DFT results

Task: estimate the rev-vdW-DF2 result for a freestanding sheet of GeSe2Sn in Pmc2_1, No. 26 (2 layers).
Answer: cleavage energy 0.54 J m⁻²